Calculated properties

Compound, Space group, System, Theory, Remark, Result
Ba4Sn3O10, I4/mmm, "K incorporated on the Ba sublattice, Wyck. 4e, frac. coords [0, 0, 0.3]", HSE06, further charges may be stable, trap level Et − Ev (+1/0) 0.35 eV; trap depth Ec − Et (+1/0) 2.77 eV; trap level Et − Ev (0/-1) 0.45 eV; trap depth Ec − Et (0/-1) 2.68 eV
Al2Si2O7, C2/c, "F incorporated on the O sublattice, crystallographic site 8f, atomic coordinates (0.21, 0.42, 0.11)", r²SCAN with HSE06 band edges, -, trap level Et − Ev (+1/-1) 5.28 eV; trap depth Ec − Et (+1/-1) 1.91 eV
4H-SnS2, P63mc, "S vacancy, site 2a at 0 0 0.12", DD-RSH-CAM, further charges may be stable, trap level Et − Ev (+2/+1) 1.49 eV; trap depth Ec − Et (+2/+1) 1.04 eV; trap level Et − Ev (+1/0) 1.56 eV; trap depth Ec − Et (+1/0) 0.97 eV
schafarzikite-type MgSb2O4, -, Sb antisite on the Mg site, DD-RSH-CAM, -, trap level Et − Ev (+3/+1) 2.55 eV; trap depth Ec − Et (+3/+1) 1.71 eV; trap level Et − Ev (+1/-1) 3.59 eV; trap depth Ec − Et (+1/-1) 0.67 eV
wurtzite-stannite Cu2HgGeS4, Pmn2_1, Ge antisite on the Cu site, HSE06, -, trap level Et − Ev (+3/+1) 0.17 eV; trap depth Ec − Et (+3/+1) 1.02 eV
SrCa3Hf4O12, Pm, Sr vacancy, HSE06, further charges may be stable, trap level Et − Ev (+3/+2) 0.48 eV; trap depth Ec − Et (+3/+2) 5.59 eV; trap level Et − Ev (+2/-2) 1.16 eV; trap depth Ec − Et (+2/-2) 4.91 eV
BeZnGe2As4, I-4, Al incorporated on the Zn sublattice, r²SCAN with HSE06 band edges, -, trap level Et − Ev (+1/0) 1.28 eV; trap depth Ec − Et (+1/0) 0.02 eV
InAlN2, Pmc2_1, N antisite on the In site, DD-RSH-CAM, -, trap level Et − Ev (+2/+1) 0.97 eV; trap depth Ec − Et (+2/+1) 1.92 eV; trap level Et − Ev (+1/0) 1.58 eV; trap depth Ec − Et (+1/0) 1.31 eV; trap level Et − Ev (0/-1) 2.30 eV; trap depth Ec − Et (0/-1) 0.59 eV
chalcopyrite CdGeP2, I-42d, interstitial P, HSE06, -, trap level Et − Ev (+1/0) 0.91 eV; trap depth Ec − Et (+1/0) 0.76 eV; trap level Et − Ev (0/-1) 1.18 eV; trap depth Ec − Et (0/-1) 0.49 eV
Ru3Al2Si3, P-1, "Al vacancy, site 2i at 0.42 0.67 0.06", r²SCAN with HSE06 band edges, -, trap level Et − Ev (0/-1) 0.00 eV; trap depth Ec − Et (0/-1) 0.60 eV; trap level Et − Ev (-1/-2) 0.01 eV; trap depth Ec − Et (-1/-2) 0.59 eV; trap level Et − Ev (-2/-3) 0.02 eV; trap depth Ec − Et (-2/-3) 0.58 eV
SrCaZnP2, Cmc2_1, Ca vacancy, HSE06, further charges may be stable, trap level Et − Ev (+2/-1) 0.05 eV; trap depth Ec − Et (+2/-1) 0.96 eV; trap level Et − Ev (-1/-2) 0.09 eV; trap depth Ec − Et (-1/-2) 0.92 eV
mullite-type Bi2Al4O9, -, "Bi antisite on the Al site, Wyck. 4e, frac. coords [0, 0, 0.26]", r²SCAN with HSE06 band edges, further charges may be stable, trap level Et − Ev (0/-1) 3.35 eV; trap depth Ec − Et (0/-1) 0.74 eV
RbPaS3, Pm-3m, interstitial Rb, HSE06, further charges may be stable, trap level Et − Ev (+1/0) 1.55 eV; trap depth Ec − Et (+1/0) 0.58 eV
barium silicofluoride, R-3m, Al incorporated on the Si sublattice, DD-RSH-CAM, further charges may be stable, trap level Et − Ev (0/-1) 3.98 eV; trap depth Ec − Et (0/-1) 10.49 eV
K2AgSb3O9, Pn-3, Ba incorporated on the K sublattice, DD-RSH-CAM, -, trap level Et − Ev (+1/0) 4.85 eV; trap depth Ec − Et (+1/0) 0.05 eV
rutile stannic oxide, P4_2/mnm, vacancy-F pair (V(Sn)–F(O)), HSE06, the host may rearrange around F_O–v_Sn(+1); the host may rearrange around F_O–v_Sn(0); F_O–v_Sn can rearrange into a lower defect, trap level Et − Ev (+1/0) 1.54 eV; trap depth Ec − Et (+1/0) 1.30 eV